Simulation summary

When amorphous Zr66Ta34 is calculated with r²SCAN (remark: a learned potential made the glass; some cells are partly ordered), the Kubo-Greenwood resistivity at 300 K is 138 μΩ cm.